TaAlCu4 (F-43m) was studied in HISS, where its unit-cell volume (Z = 4) equals 318.6 Å³.
trigonal Ge15Se2 (P-3m1) was studied in r2SCAN+rVV10, where its unit-cell volume equals 392.9 Å³ and its number of atoms in the cell equals 17.